| crystal | symmetry | case | theory | remark | result |
|---|---|---|---|---|---|
| Hf2RhGe2 | C2/m | - | r2SCAN meta-GGA | - | mean interband ε2 from 800 to 2500 nm 28 |
| Ti3MoCuNi | I4/mmm | - | EAM (force field) | - | shear modulus (Hill average) 54.56 GPa; Young's modulus (Hill average) 143.8 GPa; highest zone-centre vibration of the computed cell 284.8 cm⁻¹; Poisson's ratio (Hill average) 0.318; longitudinal speed of sound in a polycrystal 5.579 km/s; transverse speed of sound in a polycrystal 2.881 km/s |
| LiB13C2 | Imma | self-trapped electron polaron | r2SCAN meta-GGA | no self-trapped carrier was found | trapping energy 0.00 eV |
| Sc3Pd4Sn | P4/mmm | - | r2SCAN meta-GGA | - | wavelength (dip in reflectance) 420 nm; reflectance (dip in reflectance) 32 % |
| SnCdPb4S6 | P-3m1 | - | PET-MAD-S 1.6 (machine-learned potential) | - | volume 25.2 Å³ per atom |
| Rh4Sm5 | Pnma | - | r2SCAN meta-GGA | - | states at the Fermi level per eV per atom of its element (Sm 5d) 0.45; states at the Fermi level per eV per atom of its element (Rh 4d) 0.19 |
| R32 Ni3Se2(01-12) on R-3m B6P(10-11) | - | - | r2SCAN+rVV10 | - | shortest distance across 2.02 Å; interface dipole -0.627 eV |
| MgHfSe3 | Fddd | interstitial Li | r2SCAN+rVV10 | - | change of the cell's net moment with one Li atom added 0.00 μB |
| IrNi2La6 | P21/c | - | r2SCAN meta-GGA | - | formation energy -0.32 eV per atom |
| TiIn3Mg2S8 | R-3m | - | r2SCAN meta-GGA | without LO-TO splitting | highest zone-center phonon frequency 357 cm⁻¹ |
| SnMg2Cs4Si | Amm2 | - | PET-OMat-S (machine-learned potential) | - | lowest optical phonon at the zone centre (negative if imaginary) 31.37 cm⁻¹ |
| Al2InScN4 | P3m1 | neutral interstitial Li (Li_i), supercell of 32 atoms | DFT (PBEsol) | doubtful | net spin moment of the cell 0.123 μB; largest spin moment on one atom 0.020 μB |
| Nb2S9 | P-1 | O on S's site, site 2i at 0.44 0.74 0.89, in the growth that favours it most | r2SCAN+rVV10 with HSE06 band edges | further charges may be stable | formation energy with Fermi level at valence band top (charge +1) 1.79 eV; formation energy with Fermi level at valence band top (charge 0) 1.62 eV |
| AgPd2Ca5 | I4/mcm | - | r2SCAN meta-GGA | - | permittivity at 633 nm (ε1) -9.8; permittivity at 633 nm (ε2) 9.7 |
| V2GdLa2N6 | I4/mmm | - | r2SCAN meta-GGA | - | net magnetic moment 0.00 μB per atom |
| Pb3Cs4F10 | I4/mmm | - | r2SCAN meta-GGA | - | net magnetic moment 0.00 μB per atom |